| crystal | space group | method | volume [Å³ per atom] |
|---|---|---|---|
| Cu8Al | I4/mmm, #139 | r²SCAN | 11.7 |